{"compound": "ZnMg₂Si", "space_group": "Amm2", "method": "PET-OMAD-S (machine-learned potential)", "unit cell volume [Å³]": 148.3, "number of formula units Z": 2}
{"compound": "AgHf", "space_group": "P4/nmm", "method": "rVV10", "volume of the unit cell (4 atoms) [Å³]": 79.80}
{"compound": "SnPbAg₂S₅", "space_group": "P3m1", "method": "LDA", "unit cell volume (9 atoms) [Å³]": 177.1}
{"compound": "La₅CaSi₁₂ON₂₁", "space_group": "P1", "method": "HSE06", "volume of the unit cell [Å³]": 498.4, "number of formula units Z": 1}
{"compound": "AlInPt", "space_group": "F-43m", "method": "PET-MAD-S 1.6 (machine-learned potential)", "volume of the unit cell [Å³]": 236.0, "number of atoms in the cell": 12}
{"compound": "BiYO₄", "space_group": "P42₁2", "method": "HSE06+D3", "conventional cell volume (Z = 4) [Å³]": 302.4, "volume per atom [Å³]": 12.60}
{"compound": "Ti3Mg2", "space_group": "R-3m", "method": "EAM (force field)", "volume of the unit cell (hexagonal axes) [Å³]": 290.8, "number of formula units Z": 3}
{"compound": "Y6InGaN8", "space_group": "C2/m", "method": "SevenNet-l3i5 (machine-learned potential)", "cell volume (32 atoms) [Å³]": 447.4, "volume per atom [Å³]": 13.98}
{"compound": "Ru₂O₂I₃Br", "space_group": "C2", "method": "r²SCAN+rVV10", "unit cell volume [Å³]": 376.3, "number of formula units Z": 2}
{"compound": "In₂AlP₂As", "space_group": "I-4m2", "method": "PBEsol", "unit cell volume [Å³]": 293.2, "number of atoms in the cell": 12}
{"compound": "CuMgMnPtSe4", "space_group": "P3m1", "method": "r²SCAN+rVV10", "unit-cell volume [Å³]": 1531, "number of atoms in the cell": 80}
{"compound": "Au4Al3Ga5", "space_group": "P-43m", "method": "PBEsol", "conventional cell volume [Å³]": 219.6, "number of formula units Z": 1}